Simulation summary

When BaCaZr2O6 [I4mm] is calculated with r2SCAN, the volume of the conventional unit cell (20 atoms) is 291.8 Å³. We ran MACE-MPA-0 (machine-learned potential) on MgO [Fm-3m] and found that its cell volume (Z = 4) is 77.12 Å³. When Pd₃BeAl₂ [Cmmm, No. 65] is calculated with PBEsol, the unit cell volume (12 atoms) is 157.4 Å³. We ran CHGNet 0.3.0 (machine-learned potential) on InGaAlN₃ [Cmc2₁, No. 36] and found that its unit cell volume is 302.2 Å³ and its number of atoms in the cell is 24. When Cu3GaAl8O15 [Cm] is calculated with r2SCAN, the cell volume V is 524.3 Å³ and the number of atoms in the cell is 54. When Ti15TeO32 [Pm] is calculated with r²SCANh, the unit cell volume (48 atoms) is 555.4 Å³ and the volume per atom is 11.57 Å³. When BaSnO₂S [P4/mmm, No. 123] is calculated with PBE, the unit cell volume (Z = 1) is 92.44 Å³. When Pb₂ScTaO₆ [P4/mmm, No. 123] is calculated with r2SCAN, the unit cell volume (10 atoms) is 134.9 Å³. We ran rev-vdW-DF2 on HfP₂O₆F₂ [P3̄m1, No. 164] and found that its cell volume (11 atoms) is 150.0 Å³. When galena (PbS) [Fm-3m] is calculated with r²SCAN+rVV10, the unit cell volume is 209.7 Å³ and the number of atoms in the cell is 8. We ran PBE on Mo₃Re [Pm3̄n, No. 223] and found that its conventional cell volume (8 atoms) is 125.6 Å³ and its volume per atom is 15.70 Å³. We ran PBEsol on Pb₂GaSbO₆ [P4/mmm, No. 123] and found that its cell volume (Z = 1) is 125.3 Å³. We ran PET-OMat-S (machine-learned potential) on HgPbTeSe [Pmm2] and found that its unit cell volume is 155.8 Å³ and its number of atoms in the cell is 4. When cubic AlN [F4̄3m, No. 216] is calculated with r2SCAN, the unit cell volume is 83.30 Å³ and the number of atoms in the cell is 8. When PtPd₅ [P6̄m2, No. 187] is calculated with EAM (force field), the unit cell volume (Z = 1) is 88.87 Å³. When Li₇Cu₂N₃ [R3̄m, No. 166] is calculated with r2SCAN, the cell volume (hexagonal axes, 36 atoms) is 391.0 Å³.